Mg3CuZn2CdSi2 in Amm2 was studied in PET-MAD-S 1.6 (machine-learned potential), where its volume of the unit cell equals 307.2 Å³, its number of formula units Z equals 2 and its volume per atom equals 17.07 Å³.
Y2SiO4S in Pbcm was studied in DFT (r2SCAN), where its cell volume equals 447.4 Å³ and its number of formula units Z equals 4.
AuZr2 in I4/mmm was studied in DFT (LDA), where its unit-cell volume (6 atoms) equals 120.3 Å³.
Within hybrid DFT (HSE06), CaZnNCl in P-3m1 is found to have a conventional cell volume of 147.2 Å³, a number of formula units Z of 2 and a volume per atom of 18.40 Å³.
InGaAsSb in Pmm2 was studied in MACE-MPA-0+D3(BJ) (machine-learned potential), where its volume of the conventional unit cell equals 228.2 Å³ and its number of formula units Z equals 2.
MgRhSb in F-43m was studied in DFT (r2SCAN), where its volume of the conventional unit cell equals 238.5 Å³ and its number of atoms in the cell equals 12.
Within DFT (PBEsol), LiRuO3 in R-3c is found to have a unit cell volume (hexagonal axes) of 286.2 Å³ and a number of formula units Z of 6.
Ti4CN3 in Cmmm was studied in PET-MAD-S 1.6 (machine-learned potential), where its unit-cell volume equals 155.5 Å³ and its number of formula units Z equals 2.
Ce3Be3Cr2O12 in Ia-3d was studied in r2SCAN+U, where its volume of the unit cell equals 1688 Å³, its number of atoms in the cell equals 160 and its volume per atom equals 10.55 Å³.
Within DFT (r2SCAN), BaSr5 in Cmmm is found to have a conventional cell volume (Z = 2) of 700.4 Å³ and a volume per atom of 58.37 Å³.
CoAl2 in P-3m1 was studied in DFT (PBE), where its conventional cell volume (Z = 1) equals 40.71 Å³.
Within rSCAN, MoCo in R-3m (remark: not the ground state) is found to have a unit-cell volume (hexagonal axes) of 81.04 Å³, a number of formula units Z of 3 and a volume per atom of 13.51 Å³.
Sc6AuBi2 in P-62m was studied in DFT (r2SCAN), where its volume of the conventional unit cell equals 215.1 Å³ and its number of formula units Z equals 1.
VTaFe4 in F-43m was studied in DFT (r2SCAN), where its unit cell volume equals 311.3 Å³ and its number of atoms in the cell equals 24.
Within DFT (r2SCAN), Li2AgF4 in Aea2 is found to have a unit-cell volume of 355.9 Å³ and a number of formula units Z of 4.
Within r2SCAN+rVV10, C2H6SeSCl2 in Cm is found to have a volume of the unit cell (Z = 2) of 335.0 Å³ and a volume per atom of 13.96 Å³.